Simulation summary

When RbSrSbCl6 (space group P312) is calculated with r2SCAN+rVV10, the unit cell volume (9 atoms) is 306.3 Å³ and the volume per atom is 34.03 Å³. When Cu5AuGa2 (space group I4/mmm, no. 139) is calculated with PET-OMAD-S (machine-learned potential), the volume of the conventional unit cell (16 atoms) is 206.1 Å³ and the volume per atom is 12.88 Å³. When RhNbO4 (space group I41md) is calculated with r2SCAN+rVV10, the cell volume (24 atoms) is 267.1 Å³. When Y2Zr3C4 (space group P-3m1, no. 164) is calculated with r2SCAN meta-GGA, the volume of the unit cell (9 atoms) is 145.5 Å³.